First-principles data

Sr2Pb2CuFeO6 (space group Pnc2, No. 30)
functional: r2SCAN+U
MFP above which phonons contribute half of κ_L at 300 K from the Boltzmann transport equation with r²SCAN+U: 14.0 nm
4-phonon to total scattering rate ratio τ_4ph⁻¹/τ_tot⁻¹ for heat-carrying modes (phonon BTE, r2SCAN+U, 300 K): 12.3 %